Computed values

| crystal | symmetry | theory | result |
|---|---|---|---|
| CdIn5Ga4 | P4/mmm, no. 123 | r²SCAN | mean Bader basin volume (Cd) 23.2 Å³; mean Bader basin volume (In) 23.6 Å³; mean Bader basin volume (Ga) 21.0 Å³ |
| Mo3S4 | R-3 | r²SCAN | mean Bader basin volume (Mo) 13.2 Å³; mean Bader basin volume (S) 23.8 Å³ |
| SrLa4Si3O13 | P63 | r²SCAN | mean Bader basin volume (Sr) 16.0 Å³; mean Bader basin volume (La) 18.4 Å³; mean Bader basin volume (Si) 2.8 Å³; mean Bader basin volume (O) 15.2 Å³ |
| CsCu2AtCl2 | P21/m | r2SCAN+rVV10 | mean Bader basin volume (Cs) 36.7 Å³; mean Bader basin volume (Cu) 13.8 Å³; mean Bader basin volume (At) 45.2 Å³; mean Bader basin volume (Cl) 29.5 Å³ |
| Sr2NiAuAs2 | P-6m2 | r²SCAN | mean Bader basin volume (Sr) 19.0 Å³; mean Bader basin volume (Ni) 19.7 Å³; mean Bader basin volume (Au) 27.0 Å³; mean Bader basin volume (As) 27.8 Å³ |
| ScTaNi4Al2 | P4/mmm, no. 123 | r²SCAN | mean Bader basin volume (Sc) 9.9 Å³; mean Bader basin volume (Ta) 13.4 Å³; mean Bader basin volume (Ni) 16.6 Å³; mean Bader basin volume (Al) 8.5 Å³ |
| Mg4Au5Ga | P4/mmm, no. 123 | r²SCAN | mean Bader basin volume (Mg) 5.7 Å³; mean Bader basin volume (Au) 27.5 Å³; mean Bader basin volume (Ga) 14.1 Å³ |
| N3H13S2O8 | C2/c | r2SCAN+rVV10 | mean Bader basin volume (N) 14.9 Å³; mean Bader basin volume (H) 2.4 Å³; mean Bader basin volume (S) 3.6 Å³; mean Bader basin volume (O) 16.4 Å³ |
| MgIn2S4 | P-1, no. 2 | r2SCAN+rVV10 | mean Bader basin volume (Mg) 6.1 Å³; mean Bader basin volume (In) 17.8 Å³; mean Bader basin volume (S) 31.2 Å³ |
| HfCoP | P21/m, no. 11 | r²SCAN | mean Bader basin volume (Hf) 12.3 Å³; mean Bader basin volume (Co) 11.7 Å³; mean Bader basin volume (P) 16.2 Å³ |
| SrIn2Al2 | I4/mmm, no. 139 | r²SCAN | mean Bader basin volume (Sr) 21.2 Å³; mean Bader basin volume (In) 33.4 Å³; mean Bader basin volume (Al) 19.4 Å³ |
| W3B | Cmcm | r²SCAN | mean Bader basin volume (W) 14.6 Å³; mean Bader basin volume (B) 9.3 Å³ |
| Pr2Mn2O3Se2 | I4/mmm, no. 139 | r²SCAN | mean Bader basin volume (Pr) 18.5 Å³; mean Bader basin volume (Mn) 11.0 Å³; mean Bader basin volume (O) 13.4 Å³; mean Bader basin volume (Se) 30.2 Å³ |
| NiSO4 | Pmn21, no. 31 | r2SCAN+U | mean Bader basin volume (Ni) 9.2 Å³; mean Bader basin volume (S) 3.4 Å³; mean Bader basin volume (O) 12.5 Å³ |
| GdAl | Pbcm, no. 57 | r²SCAN | mean Bader basin volume (Gd) 21.6 Å³; mean Bader basin volume (Al) 26.8 Å³ |
| La2Ir3AgSb4 | P-4m2 | r²SCAN | mean Bader basin volume (La) 22.7 Å³; mean Bader basin volume (Ir) 24.5 Å³; mean Bader basin volume (Ag) 19.4 Å³; mean Bader basin volume (Sb) 21.8 Å³ |